DFT results

r2SCAN+U+rVV10 run on LiTiCl4 [P2/m] finished: hole density of states mass = 13 m_e, effective density of valence states at 300 K = 1.2e+21 per cm³, distance to the next valence band of its spin = 1.38 eV
r2SCAN+U run on monoclinic F4NiSn [#15] finished: hole density of states mass = 6.6 m_e, effective density of valence states at 300 K = 4.3e+20 per cm³, distance to the next valence band of its spin = 0.01 eV
r2SCAN+rVV10 run on monoclinic C5H5CdIN6O [#14] finished: hole density of states mass = 13 m_e, effective density of valence states at 300 K = 1.2e+21 per cm³, distance to the next valence band = 0.00 eV
r2SCAN+rVV10 run on CdSbAt [P21/m] finished: hole density of states mass = 1.2 m_e, effective density of valence states at 300 K = 3.3e+19 per cm³, distance to the next valence band = 0.70 eV
r2SCAN+rVV10 run on orthorhombic BiLiO4Pb2 [#59] finished: hole density of states mass = 4.1 m_e, effective density of valence states at 300 K = 2.1e+20 per cm³, distance to the next valence band = 0.00 eV
r2SCAN+rVV10 run on Li2C2N8·2H2O [P-1] finished: hole density of states mass = 26 m_e, effective density of valence states at 300 K = 3.3e+21 per cm³, distance to the next valence band = 0.82 eV
r2SCAN+rVV10 run on RaBi2O4 [C2/m] finished: hole density of states mass = 3.4 m_e, effective density of valence states at 300 K = 1.6e+20 per cm³, distance to the next valence band = 0.14 eV
r2SCAN+rVV10 run on monoclinic Bi3PSe3 [#11] finished: hole density of states mass = 0.81 m_e, effective density of valence states at 300 K = 1.8e+19 per cm³, distance to the next valence band = 0.03 eV